HfZrGa2 (space group Amm2)
functional: HSE06
theoretical band gap: 0.0 eV

CuZn<sub>4</sub> (space group Cm)
functional: r2SCAN
nearest neighbours (Cu–Zn): 2.49 Å
nearest neighbours (Zn–Zn): 2.52 Å

HfVSi (space group I4/mmm)
functional: r2SCAN
formation energy: -0.8 eV per atom

Ba<sub>2</sub>Au<sub>3</sub>Zn<sub>4</sub>Sn (space group C222), Sn<sub>Au</sub><sup>×</sup> center (4-fold site), supercell of 30 atoms
functional: r2SCAN
density of states within about 0.4 eV of the Fermi level: 0.445 states/eV per atom